{"formula": "amorphous P0.9B0.1O2.4 on Ge", "xc": "DFT-r2SCAN", "remark": "a learned potential made the glass; this method failed its lab check", "insulator density [g/cm³]": 1.824, "insulator's optical permittivity": 1.927}